DFT results

With DFT (PBEsol), we obtain for orthorhombic BaMgSnAs2 (100) in Cmc21 (6.8-Å-thick slab) a surface energy of 0.66 J/m2.

With DFT (r2SCAN), we obtain for MnPtAl in P63/mmc a states at Fermi level with spin-orbit coupling of 0.32 per eV per atom and a cohesive energy with spin-orbit coupling of 4.80 eV/atom.

With r²SCAN with HSE06 band edges, we obtain for a Zn vacancy (V_Zn) in orthorhombic CdZn4Se4S in Imm2 (4d site at (0, 0.2, 0.02)) (remark: further charges may be stable) a transition level above valence band (-1/-2) of 1.07 eV and a transition level below conduction band (-1/-2) of 1.23 eV.

With DFT (r2SCAN), we obtain for trigonal Sc4Ti2O3N3 in P-3m1 a density of 4.81 g/cm³, an energy above competing phases of 116 meV/atom, a cohesive energy of 6.63 eV/atom and a states at Fermi level of 0.38 per eV per atom.

With r²SCAN+rVV10, we obtain for cubic Ce3Pd3Bi4 in I-43d a mean Bader charge (Ce) of 1.50 e, a mean Bader charge (Pd) of -0.88 e and a mean Bader charge (Bi) of -0.47 e.

With r²SCAN+U shifted to the HSE06 gap, we obtain for SmCo(SeO3)2Cl in P-1 (remark: 4f levels left out) an onset of direct absorption at 1 per μm of 4.85 eV, a theoretical onset above band gap of 0.30 eV, an onset of direct absorption at 10 per μm of 5.88 eV, a direct absorption at 589 nm of 0.00 per μm and an efficiency of an ideal solar cell 0.5 μm thick by direct absorption of 0.0 %.

Calculations on a randomly mixed alloy of PtxPd1−xS (x = 0.25) in P42/m with DFT (r2SCAN) yield a mean nearest neighbour distances (Pt–S) of 2.34 Å and a mean nearest neighbour distances (Pd–S) of 2.35 Å.

Calculations on monoclinic RbBiCuCl6 in C2 with r²SCAN+U+rVV10 yield a sizes of spin moments (with spin-orbit coupling, Cu) of 0.61 μB and a net spin moment (with spin-orbit coupling) of 1.00 μB per formula unit.

Calculations on triclinic Sr7Ca2Al3O12F3 in P1 with DFT (r2SCAN) yield a mean Bader charge (Sr) of 1.60 e, a mean Bader charge (Ca) of 1.59 e, a mean Bader charge (Al) of 2.53 e, a mean Bader charge (O) of -1.62 e and a mean Bader charge (F) of -0.87 e.

Calculations on positive charge carriers (holes) in orthorhombic TaNiB2 in Pnma with HSE06 + spin-orbit coupling yield a Seebeck coefficient at 900 K (doping 1e+18 per cm³) of 11 μV/K, a Seebeck coefficient at 900 K (doping 1e+19 per cm³) of 11 μV/K, a Seebeck coefficient at 900 K (doping 1e+20 per cm³) of 11 μV/K and a Seebeck coefficient at 900 K (doping 1e+21 per cm³) of 13 μV/K.

With r²SCAN+rVV10 shifted to the HSE06 gap, we obtain for monoclinic ZnIn2Te2Se2 in C2 a theoretical onset above band gap of 0.23 eV, an onset of direct absorption at 10 per μm of 2.51 eV, a direct absorption at 589 nm of 3.9 per μm and an efficiency of an ideal solar cell 0.5 μm thick by direct absorption of 26.0 %.

Calculations on I-42d CuBSe2(101) on I4mm BaSrTi2O6(100) [perovskite (110)] with r²SCAN+rVV10 with HSE06 band edges yield a valence offset (film less substrate) of 2.52 eV and a conduction offset (film less substrate) of 1.56 eV.

With DFT (r2SCAN), we obtain for monoclinic KGd2NbO6 in C2/m a distance to the next valence band of its spin of 0.16 eV.

Calculations on interstitial H in ZrS3 in Cmcm (in the growth that favours it most) with r²SCAN+rVV10 with HSE06 band edges (remark: further charges may be stable) yield a formation energy with Fermi level at valence band top (charge +1) of 0.49 eV, a formation energy with Fermi level at valence band top (charge 0) of 1.62 eV and a formation energy with Fermi level at valence band top (charge -1) of 2.56 eV.

Calculations on rhombohedral Ba3V2S8 in R-3m with r²SCAN+rVV10 yield an electron density of states mass of 5.6 m_e, an effective density of conduction states at 300 K of 3.3e+20 per cm³, a distance to the next conduction band of 0.16 eV, a hole mass of 0.74 m_e, a hole density of states mass of 1.6 m_e and an effective density of valence states at 300 K of 5e+19 per cm³.

Calculations on monoclinic Ag5SbO4 in C2/m with DFT (r2SCAN) yield a plasma frequency of 2.91 eV, a rms Fermi velocity of 6.11 ×10⁵ m/s, a resistivity times mean free path of 36.4 ×10⁻¹⁶ Ω m², a lowest plasma frequency of 1.70 eV, a highest plasma frequency of 4.02 eV and a resistivity times mean free path along best axis of 19.8 ×10⁻¹⁶ Ω m².